| crystal | symmetry | theory | ΔE_f [eV per atom] |
|---|---|---|---|
| orthorhombic Y3SbAs2 | #71 | r2SCAN+rVV10 | -1.66 |